Calculated properties

Calculations on a self-localized hole in Pt2PdMgO6 [#65] with r2SCAN (remark: no self-trapped carrier was found) yield a trapping energy of 0.00 eV. Calculations on InCa4Ge4 [#15] with r2SCAN yield a plasma frequency of 1.79 eV, a rms Fermi velocity of 3.60 ×10⁵ m/s, a resistivity times mean free path of 58.1 ×10⁻¹⁶ Ω m², a lowest plasma frequency of 1.47 eV, a highest plasma frequency of 2.24 eV and a resistivity times mean free path along best axis of 41.9 ×10⁻¹⁶ Ω m². With EAM (force field), we obtain for the (0001) facet of Pd (palladium) [#166] (20.4 Å slab) a surface energy of 1.21 J/m2. In the lab, Pd (fcc, Fm-3m) shows a mean surface energy of 2.1 J/m². With PBEsol, we obtain for In3Al2NAs4 [#8] a formation energy of -0.24 eV/atom. With r2SCAN, we obtain for V3GeN [Cmcm] a colour CIELAB (L*) of 81, a colour CIELAB (a*) of 1, a colour CIELAB (b*) of 7 and a colour CIELAB (C*) of 7. Calculations on PdNiMgO4 [#74] with r²SCAN+U yield a mean on site force constant (Mg) of 181 N/m, a mean on site force constant (Ni) of 224 N/m, a mean on site force constant (Pd) of 609 N/m and a mean on site force constant (O) of 225 N/m. With r2SCAN, we obtain for BaCu2ZrS4 [I222] a mean Bader basin volume (Ba) of 27.5 Å³, a mean Bader basin volume (Cu) of 16.1 Å³, a mean Bader basin volume (Zr) of 14.4 Å³ and a mean Bader basin volume (S) of 29.4 Å³. Calculations on Ni2IrB [Cmcm] with r2SCAN yield a volume of 10.2 Å³/atom.